Calculated properties

We ran r2SCAN on orthorhombic NbRhSi(001) surface (space group Pnma) (top layer Nb, then Si) and found that its tensile surface stress τ averaged over in-plane directions is 2.0 N/m.
We ran r2SCAN on hexagonal SrIn<sub>3</sub>(10-11) surface (space group P6<sub>3</sub>/mmc) (top layer 2 In, then Sr) and found that its tensile surface stress τ averaged over in-plane directions is 0.1 N/m.
When orthorhombic Sc<sub>6</sub>GeS<sub>4</sub>(130) surface (space group Cmcm) (top layer half a layer of ScGe, then Sc) is calculated with r2SCAN, the tensile surface stress τ averaged over in-plane directions is 1.6 N/m.